C<sub>8</sub>H<sub>13</sub>NO<sub>3</sub> (space group P-1) was studied in r2SCAN+rVV10, where its m<sub>e</sub>* at 2° from c equals 2.1 m0 and its m<sub>e</sub>* at 9° from the (100) plane normal equals 3.7 m0.
scheelite-type Mo<sub>2</sub>TmNaO<sub>8</sub> (space group I-4) was studied in DFT-r2SCAN, where its m<sub>e</sub>* in the ab plane equals 1.6 m0 and its m<sub>e</sub>* along c equals 25 m0.
Ga<sub>2</sub>Fe<sub>3</sub>Si<sub>3</sub> (space group P-1) was studied in DFT-r2SCAN, where its electron effective mass at 16° from the a axis equals 3.4 m0, its m<sub>e</sub>* at 12° from c equals 5.2 m0 and its electron effective mass at 17° from the normal to the ac plane equals 11 m0.
Within DFT-r2SCAN, AgB<sub>3</sub>O<sub>5</sub> (space group Pna2<sub>1</sub>) is found to have a m<sub>e</sub>* along c of 0.79 m0, a m<sub>e</sub>* along b of 1.0 m0 and an electron m* (∥ a) of 1.1 m0.
Within r2SCAN+rVV10, HgNa<sub>2</sub>Rb<sub>2</sub>As<sub>2</sub> (space group R-3m) is found to have a m<sub>e</sub>* in the ab plane of 0.28 m0 and a m<sub>e</sub>* along c of 0.27 m0.
Within r2SCAN+rVV10, C<sub>4</sub>H<sub>5</sub>ON<sub>2</sub>I (space group P-1) is found to have an effective electron mass along a direction 6° from [010] of 0.62 m0, a m<sub>e</sub>* at 14° from the (100) plane normal of 9.6 m0 and a conduction-band effective mass at 5° from the normal to the (001) plane of 16 m0.
C<sub>19</sub>H<sub>15</sub>BBrNO<sub>2</sub> (space group P-1) was studied in r2SCAN+rVV10, where its electron effective mass at 4° from the a axis equals 2.5 m0 and its m<sub>e</sub>* at 10° from c equals 30 m0.
Within DFT-r2SCAN, CaPO<sub>3</sub> (space group P2<sub>1</sub>/c) is found to have a conduction-band effective mass at 8° from the normal to the (001) plane of 1.1 m0, a m<sub>e</sub>* along b of 1.2 m0 and an electron effective mass at 8° from the a axis of 1.7 m0.
CoNiLa<sub>2</sub>O<sub>6</sub> (space group P2<sub>1</sub>/c) was studied in r2SCAN+U, where its m<sub>e</sub>* along b equals 0.74 m0, its electron effective mass at 4° from the a axis equals 0.91 m0 and its conduction-band effective mass at 4° from the normal to the (001) plane equals 2.0 m0.
Within r2SCAN+rVV10, Au<sub>2</sub>CuKS<sub>2</sub> (space group C2/m) is found to have a m<sub>e</sub>* along b of 0.26 m0, an electron effective mass at 17° from the a axis of 0.40 m0 and a conduction-band effective mass at 17° from the normal to the (001) plane of 1.1 m0.
Within DFT-r2SCAN, CuNa<sub>3</sub>O<sub>3</sub> (space group P4<sub>2</sub>/mnm) is found to have a m<sub>e</sub>* in the ab plane of 4.7 m0.
KGaPH (space group P3m1) was studied in DFT-r2SCAN, where its m<sub>e</sub>* in the ab plane equals 0.13 m0 and its m<sub>e</sub>* along c equals 0.61 m0.
Within r2SCAN+rVV10, C<sub>15</sub>H<sub>10</sub>ClNO (space group P-1) is found to have an electron effective mass at 16° from [11−1] of 3.3 m0, an electron effective mass at 26° from [101] of 6.9 m0 and an effective electron mass along a direction 22° from [010] of 14 m0.
MnLiAs<sub>2</sub>O<sub>7</sub> (space group P1) was studied in r2SCAN+U, where its electron effective mass at 2° from [110] equals 0.51 m0 and its electron effective mass at 7° from [1−10] equals 6.4 m0.
C<sub>12</sub>H<sub>10</sub>N<sub>2</sub>O<sub>3</sub> (space group P-1) was studied in r2SCAN+rVV10, where its effective electron mass along a direction 3° from [010] equals 2.8 m0, its electron effective mass at 17° from [10−1] equals 17 m0 and its m<sub>e</sub>* at 21° from the (100) plane normal equals 30 m0.
Within r2SCAN+rVV10, PuAg<sub>2</sub>Rb<sub>3</sub>Cl<sub>9</sub> (space group C2/m) is found to have a m<sub>e</sub>* along [101] of 1.9 m0, a m<sub>e</sub>* along b of 16 m0 and an electron effective mass at 17° from [10−1] of 18 m0.
Within r2SCAN+U, YMo16O44 (space group P1) is found to have a m<sub>e</sub>* at 7° from c of 1.0 m0 and an effective electron mass along a direction 7° from [010] of 3.4 m0.
Within DFT-r2SCAN, RbNaHgF6 (space group P312) is found to have a m<sub>e</sub>* in the ab plane of 17 m0 and a m<sub>e</sub>* along c of 22 m0.
In<sub>2</sub>CuLiS<sub>4</sub> (space group I-4) was studied in DFT-r2SCAN, where its m<sub>e</sub>* in the ab plane equals 0.21 m0 and its m<sub>e</sub>* along c equals 0.23 m0.
Within r2SCAN+rVV10, HfCsS<sub>3</sub> (space group C2/c) is found to have a m<sub>e</sub>* along c of 0.58 m0, a m<sub>e</sub>* along b of 4.4 m0 and an effective mass of electrons normal to the (100) plane of 5.8 m0.
Within r2SCAN+rVV10, UHgLiCl<sub>6</sub> (space group P312) is found to have a m<sub>e</sub>* in the ab plane of 30 m0.
CaKCsI<sub>4</sub> (space group I4mm) was studied in r2SCAN+rVV10, where its m<sub>e</sub>* in the ab plane equals 0.41 m0.
PrHIBr (space group P-3m1) was studied in r2SCAN+rVV10, where its m<sub>e</sub>* in the ab plane equals 1.7 m0 and its m<sub>e</sub>* along c equals 1.0 m0.
Rb3Nd2SmO6 (space group C2/m) was studied in DFT-r2SCAN, where its m<sub>e</sub>* along b equals 0.61 m0, its effective mass of electrons normal to the (100) plane equals 0.61 m0 and its m<sub>e</sub>* along c equals 0.62 m0.